- tetragonal MgPd₁₂Pt₃ (space group P4/mmm, #123): DFT-r2SCAN formation energy relative to the convex hull 26 meV/atom, cohesive energy per atom 4.38 eV per atom, DOS at E_F 1.43 per eV per atom, bare Sommerfeld coefficient 54.1 mJ/(mol K²), density ρ 13.02 g/cm^3, formation energy with SOC -0.140 eV per atom